{"compound": "Ag₂Cu₃Al₂", "space_group": "C2/m", "method": "MACE-MPA-0 (machine-learned potential)", "unit cell volume (14 atoms) [Å³]": 200.9, "volume per atom [Å³]": 14.35}
{"compound": "BaTeSeS", "space_group": "Pmm2", "method": "PET-MAD-S 1.6 (machine-learned potential)", "unit cell volume [Å³]": 120.9, "number of formula units Z": 1}
{"compound": "BaPr₂MnS₅", "space_group": "I4/mcm", "method": "DFT-PBE", "unit cell volume [Å³]": 869.4, "number of atoms in the cell": 36}
{"compound": "cubic strontium titanate", "method": "DFT-PBE", "unit cell volume (5 atoms) [Å³]": 61.22}
{"compound": "SrFeScO4", "space_group": "C2/m", "method": "r²SCAN+U", "unit cell volume (28 atoms) [Å³]": 337.1, "volume per atom [Å³]": 12.04}
{"compound": "MgMoN2", "space_group": "P63/mmc", "method": "AM05", "unit cell volume [Å³]": 76.05, "number of formula units Z": 2, "volume per atom [Å³]": 9.506}
{"compound": "InGa₃Al₂N₆", "space_group": "C222", "method": "DFT-r2SCAN", "unit cell volume (Z = 2) [Å³]": 280.9, "volume per atom [Å³]": 11.70}
{"compound": "hcp magnesium", "space_group": "P6₃/mmc", "method": "DFT (LDA)", "unit cell volume [Å³]": 43.11, "number of atoms in the cell": 2}
{"compound": "Ta2GeSeTe", "space_group": "P3m1", "method": "r²SCAN+rVV10", "unit cell volume (Z = 1) [Å³]": 112.1, "volume per atom [Å³]": 22.43}
{"compound": "MAX-phase niobium gallium carbide", "method": "DFT-r2SCAN", "unit cell volume [Å³]": 115.5, "number of atoms in the cell": 8}
{"compound": "AgSnCrSe3", "space_group": "Cmcm", "method": "PET-OMat-S (machine-learned potential)", "unit cell volume (Z = 4) [Å³]": 584.1}
{"compound": "BeZnTe2", "space_group": "R3m", "method": "MACE-MPA-0 (machine-learned potential)", "unit cell volume (hexagonal axes, Z = 3) [Å³]": 315.1, "volume per atom [Å³]": 26.26}
{"compound": "LiCoCl₄", "space_group": "P2/c", "method": "r²SCAN+rVV10", "unit cell volume (Z = 2) [Å³]": 223.4, "volume per atom [Å³]": 18.62}
{"compound": "Ag₂Au₆Sn", "space_group": "Imm2", "method": "DFT-r2SCAN", "unit cell volume (18 atoms) [Å³]": 325.1}
{"compound": "Ge₄S₇O", "space_group": "Cm", "method": "rVV10", "unit cell volume (24 atoms) [Å³]": 469.7, "volume per atom [Å³]": 19.57}
{"compound": "TbZrVO₆", "space_group": "Pc", "method": "DFT-r2SCAN", "unit cell volume (72 atoms) [Å³]": 849.6, "volume per atom [Å³]": 11.80}